Computed values

r2SCAN and r2SCAN+rVV10 predicts that AgAlTeS in Cc has a highest LO frequency of the IR-active modes of 466 cm⁻¹.
r2SCAN+rVV10 predicts that AmTl9Po6 in I4/m has an Am 6d PDOS at EF (states/eV/Am atom) of 0.086, an Am 5f PDOS at EF (states/eV/Am atom) of 2.27, a Tl 6s PDOS at EF (states/eV/Tl atom) of 0.058, a Tl 6p PDOS at EF (states/eV/Tl atom) of 0.047 and a Po 6p PDOS at EF (states/eV/Po atom) of 0.41.
DFT-r2SCAN gives Y2CoCu3Ga4 in P-4m2 a worst-axis ρ0λ of 28.5 ×10⁻¹⁶ Ω m².
DFT-r2SCAN predicts that CrON in C2/m, no. 12 (at 600 kelvin) has a κL of 16 W/(m K), a lattice thermal conductivity κ_pure of isotopically pure material of 16 W/(m K), a polycrystalline lattice thermal conductivity (100 nm grain size) of 12 W/(m K), a thermal diffusivity due to phonons of 3.6 mm²/s, a volumetric heat capacity at constant volume of 4.36 MJ/(m³ K) and a mode-heat-capacity-weighted average anharmonic linewidth as a percentage of frequency of 1.6.